crystal & space group & functional & result \\
\hline
K$_2$MgH$_2$F$_2$ & I4/mmm & DFT (r2SCAN) & volume of the unit cell 203.8 Å³; number of formula units Z 2 \\
Cs2NaLuF6 & Fm-3m & r2SCAN0 & volume of the unit cell (Z = 4) 714.8 Å³ \\
SrZnCo$_2$F$_8$ & P2/m & r2SCAN+U & volume of the unit cell 158.8 Å³; number of formula units Z 1 \\
Sc$_3$NiSi$_3$ & C2/m & DFT-PBE & volume of the unit cell 470.4 Å³; number of formula units Z 4 \\
A-type scandium sesquioxide & - & DFT-PBE & volume of the unit cell 56.12 Å³; number of atoms in the cell 5 \\
V$_4$Mo & R$\bar{3}$m & AM05 & volume of the unit cell (hexagonal axes, Z = 3) 200.2 Å³; volume per atom 13.35 Å³ \\
Au2AgSn & P4/mmm & DFT-PBEsol & volume of the unit cell (4 atoms) 74.80 Å³ \\
ZrGe$_2$ (zirconium digermanide) & Fddd & DFT-PBEsol & volume of the unit cell 422.7 Å³; number of formula units Z 8 \\
B20 CoSi & P213 & MS2 & volume of the unit cell 83.91 Å³; number of formula units Z 4 \\
LiLaSe2 & R-3m & PBEsol+D3 & volume of the unit cell (hexagonal axes, Z = 3) 293.2 Å³ \\
VS$_2$ (vanadium(IV) sulfide) & I$\bar{4}$2d & MACE-MPA-0 (machine-learned potential) & volume of the unit cell (12 atoms) 294.8 Å³; volume per atom 24.57 Å³ \\
BiSH & P3m1 & BLYP+D3 & volume of the unit cell 63.81 Å³; number of formula units Z 1 \\
Hf$_2$CN & Pnnm & GAM & volume of the unit cell (Z = 2) 96.72 Å³ \\
MgZn$_3$S$_4$ & Pmm2 & DFT-PBE & volume of the unit cell 167.2 Å³; number of formula units Z 1 \\
GaAlO$_3$ & R32 & MACE-MPA-0+D3(BJ) (machine-learned potential) & volume of the unit cell (hexagonal axes) 275.2 Å³; number of formula units Z 6 \\
KBaBi & F-43m & hybrid DFT (HSE06) & volume of the unit cell 586.8 Å³; number of atoms in the cell 12; volume per atom 48.90 Å³ \\
BaCoF$_4$ & Cmc2$_1$ & DFT (r2SCAN) & volume of the unit cell 355.9 Å³; number of formula units Z 4 \\
RuPdAl$_2$ & Cmmm & DFT (r2SCAN) & volume of the unit cell 109.3 Å³; number of atoms in the cell 8 \\
Cd$_3$SeTe$_2$ & Imm2 & PET-MAD-S 1.6 (machine-learned potential) & volume of the unit cell (12 atoms) 396.3 Å³; volume per atom 33.02 Å³ \\
HfWO$_4$ & P2$_1$/c & DFT (r2SCAN) & volume of the unit cell (Z = 4) 278.4 Å³ \\
Cs$_2$HgCdBr$_6$ & Fm$\bar{3}$m & DFT (r2SCAN) & volume of the unit cell 1384 Å³; number of atoms in the cell 40 \\
demicheleite-(Br) (bismuth thiobromide) & Pnma & DFT (LDA) & volume of the unit cell 305.4 Å³; number of atoms in the cell 12 \\
elemental silicon-III & - & GFN1-xTB (tight binding) & volume of the unit cell (16 atoms) 322.8 Å³; volume per atom 20.17 Å³ \\
La$_5$LuO$_9$ & R3 & DFT-PBEsol & volume of the unit cell (hexagonal axes, Z = 3) 692.7 Å³; volume per atom 15.39 Å³ \\
C16H14F3N5O & P21 & r2SCAN+rVV10 & volume of the unit cell (78 atoms) 741.8 Å³ \\
MnCo$_2$Ga$_3$ & P4/mmm & DFT-PBEsol & volume of the unit cell (6 atoms) 71.22 Å³ \\
RbCdInI$_6$ & P312 & DFT-PBEsol & volume of the unit cell 401.3 Å³; number of formula units Z 1 \\
BaLaSbS2 & P4/nmm & r2SCAN+rVV10 & volume of the unit cell (Z = 2) 284.2 Å³; volume per atom 28.42 Å³ \\
NiCuAl & I4mm & MACE-MPA-0 (machine-learned potential) & volume of the unit cell (Z = 2) 72.42 Å³; volume per atom 12.07 Å³ \\
Ag$_6$AuIn$_2$ & C2/m & DFT (r2SCAN) & volume of the unit cell 328.3 Å³; number of formula units Z 2; volume per atom 18.24 Å³ \\
VCu5 & Cmmm & DFT (r2SCAN) & volume of the unit cell 146.1 Å³; number of formula units Z 2; volume per atom 12.18 Å³ \\
Fe$_2$MoO$_4$ (molybdenum ferrite) & Imma & r2SCAN+U & volume of the unit cell (28 atoms) 326.5 Å³ \\